DFT results

[DFT (r2SCAN)] BaAgF4 in I4/mcm: largest local moment = 0.57 μB, spontaneous magnetization = 0.00 T, min(E_non-FM) − EFM = -2 meV per magnetic atom
[r²SCAN+rVV10] LiBa2LuSi2(001) in P-4m2: surface energy σ = 0.43 J m-2